DFT results

PBEsol, with HSE06's band energies run on HfSnO3 (#148), carriers: holes finished: hole mobility μ_h along the most favorable axis, calculated with full matrix elements = 95 cm²/(V s), basal-plane hole mobility (tetragonal, trigonal or hexagonal crystal) = 95 cm²/(V s), c-axis hole mobility (tetragonal, trigonal or hexagonal crystal) = 82 cm²/(V s), hole weighted mobility μ_w (mobility × DOS mass^(3/2)) = 37 cm²/(V s), momentum scattering time of holes = 29 fs, thermopower magnitude at a hole density of 10¹⁸ cm⁻³ from the same model = 360 μV/K